DFT results

| Compound | Space group | System | Functional | Remark | Result |
|---|---|---|---|---|---|
| orthorhombic Al2Ga3P4Sb | Imm2 | neutral P_Ga (site 1 of 3), 50-atom cell, from the pure elements | PET-MAD-S 1.6 (machine-learned potential) | - | defect formation energy 2.71 eV |
| CuAl2-type In2Ag | - | -4.5% biaxial strain in the (110) plane | DFT-LDA | - | lowest optical phonon at the zone centre (negative if imaginary) 49.65 cm⁻¹ |
| hexagonal AlNi8Lu3 | P6_3/mmc | - | r²SCAN | - | energy of formation -0.47 eV per atom |
| AgCuSc2O4 | P-6m2 | - | r²SCAN | signs depend on the cell's orientation | Pockels coefficient (r22) 0.18 pm/V |
| Fm-3m YH2 (110)/Cc Cu2SnS3 (010) stack | - | - | r2SCAN+rVV10 with HSE06 band edges | this method failed a lab check: a barrier's change between two metals on one substrate | electron barrier 0.216 eV; hole barrier 0.387 eV |
| rhombohedral In6NP4As | R3 | +1% biaxial strain in the (0001) plane | r2SCAN+rVV10 | - | energy relative to the unstrained cell 2.267 meV/atom; mean in-plane stress, positive in tension 1.501 GPa |
| monoclinic AlAgMgTe3 | Cm | - | HSE | - | computed band gap 1.58 eV |
| YCrS3 | Pnma | - | r²SCAN | - | mean electron mass 0.99 electron masses |
| triclinic Ir4CuSr5O18 | P1 | - | r²SCAN | - | shear modulus 32 GPa; Young's modulus 84 GPa |
| orthorhombic vanadium(III) metaphosphate | P2_12_12_1 | - | r2SCAN+U | - | energy of formation -2.45 eV per atom |
| F-43m BP (110) on a R-3c LaAlO3 (10-14) substrate | - | - | r2SCAN+rVV10 | - | work of separation 1.84 J/m²; shortest distance across 1.49 Å; interface dipole 1.74 eV |
| monoclinic Rb2CuV2O12P2 | P2_1/c | at 300 K | r²SCAN | - | lattice thermal conductivity within one 100 nm grain (b) 0.94 W/(m K); lattice thermal conductivity within one 100 nm grain (c) 0.91 W/(m K) |
| olivine-type ScLiGeO4 | - | - | r²SCAN | - | field gradient Vzz (Li) -0.145 ×10²¹ V/m²; field gradient's asymmetry (Li) 1; quadrupole coupling size (Li) 0.140 MHz; highest NQR line (Li) 0.081 MHz; field gradient Vzz (Sc) 2.91 ×10²¹ V/m²; field gradient's asymmetry (Sc) 0.50 |
| Ba5Mg2Sb5F | Cmcm | - | r2SCAN+rVV10 | - | states at Fermi level with spin-orbit coupling 0.02 per eV per atom |
| monoclinic EuCOB | Cm | - | r²SCAN | - | elastic constant (C44) 29.7 GPa; elastic constant (C55) 43.5 GPa; elastic constant (C66) 48.8 GPa; elastic constant (C15) -0.1 GPa; elastic constant (C25) -1.5 GPa; elastic constant (C35) 3.2 GPa |
| orthorhombic Cu4Sc3Ge4 | Immm | - | r²SCAN | - | electron phonon coupling lambda 0.17; three lowest branches share of lambda 21 %; superconducting temperature 0.00 K; superconducting temperature anisotropic 0.00 K; Sommerfeld coefficient with phonon enhancement 5.9 mJ/(K² mol of formula units); states of both spins at Fermi level 0.19 per eV per atom |
| wurtzite-stannite MgCu2SiSe4 | - | neutral V_Cu | r²SCAN | - | change of the net moment by a vacancy 0.00 μB |
| trigonal SnErTlCl6 | P312 | - | r2SCAN+rVV10 | - | electron density of states mass 2.9 m_e; effective density of conduction states at 300 K 1.2e+20 per cm³; distance to the next conduction band 0.11 eV; hole mass 4.1 m_e; hole density of states mass 3.7 m_e; effective density of valence states at 300 K 1.8e+20 per cm³ |
| monoclinic VTaO5 | P2_1/c | positive charge carriers (holes) | r2SCAN + spin-orbit coupling | - | Seebeck coefficient at 600 K (doping 1e+18 per cm³) 757 μV/K; Seebeck coefficient at 600 K (doping 1e+19 per cm³) 558 μV/K; Seebeck coefficient at 600 K (doping 1e+20 per cm³) 360 μV/K; Seebeck coefficient at 600 K (doping 1e+21 per cm³) 162 μV/K |
| monoclinic NpSrBa2O6 | P2_1/c | - | r²SCAN | - | electron mass (at 17° from the normal to the bc plane) 22 m_e |
| orthorhombic Al9Rh4Sc11 | Cmmm | - | r²SCAN | - | interband ε2 (0.5 eV) 80; interband ε2 (0.75 eV) 46; interband ε2 (1 eV) 34; interband ε2 (1.25 eV) 27; interband ε2 (1.5 eV) 25; interband ε2 (2 eV) 19 |
| epsilon-tungsten semicarbide | - | at 300 K | r²SCAN | - | cubic forces at classical thermal displacements percent of harmonic 13; four phonon percent of heat carrying phonons scattering 8; tunnelling percent of conductivity 1 |
| monoclinic Ti2HfSi3 | C2 | - | r²SCAN | - | energy of formation -0.80 eV per atom |
| Fe4Rh5Au | P4/mmm | - | r2SCAN + spin-orbit coupling | - | spin magnetisation 1.55 T |